| Crystal | Space group | Theory | Hyperbolic spectral bandwidth Δ(ħω) [eV] | Average interband dielectric loss factor ε″ over the 800–2500 nm band |
|---|---|---|---|---|
| Ni3Sr | R-3m | r2SCAN meta-GGA | 0.19 | 26 |
| Ga4IrRuSc2 | Amm2 | r2SCAN meta-GGA | 0.00 | 37 |
| Ag2InMg8 | Imm2 | r2SCAN meta-GGA | 0.00 | 59 |
| AlGaPt4Y2 | P-3m1 | r2SCAN meta-GGA | 0.00 | 38 |
| CaNiZn11 | C2/m | r2SCAN meta-GGA | 0.00 | 53 |
| La2Pd4Sn3Zn | P-4m2 | r2SCAN meta-GGA | 0.00 | 29 |
| In4Pd5Sc | P4/mmm | r2SCAN meta-GGA | 0.00 | 23 |
| Ag2Zr | P6/mmm | r2SCAN meta-GGA | 0.00 | 21 |